{"compound": "Pd3Zn", "space_group": "I4/mmm", "method": "r2SCAN", "energy above hull (E_hull) [meV/atom]": 25, "cohesive energy of the solid [eV per atom]": 3.78, "Fermi-level density of states [per eV per atom]": 0.93, "unrenormalised electronic heat capacity coefficient [mJ/(mol K²)]": 8.72, "crystal density [g cm⁻³]": 11.01}
{"compound": "Mn3GeC", "space_group": "Cmcm", "method": "r2SCAN", "energy above hull (E_hull) [meV/atom]": 0.0, "cohesive energy of the solid [eV per atom]": 4.39, "Fermi-level density of states [per eV per atom]": 0.37, "unrenormalised electronic heat capacity coefficient [mJ/(mol K²)]": 4.40, "crystal density [g cm⁻³]": 7.01}
{"compound": "Ti3MnPd4", "space_group": "P4/mmm", "system": "-1.6% biaxial strain in the (001) plane", "method": "PBEsol+DMFT", "electronic specific-heat coefficient γ [mJ/(mol K²)]": 13.296}
{"compound": "Sc2Co3Ga", "space_group": "R-3m", "system": "-1% uniaxial strain along [1-100]", "method": "PBEsol+DMFT", "electronic specific-heat coefficient γ [mJ/(mol K²)]": 19.980}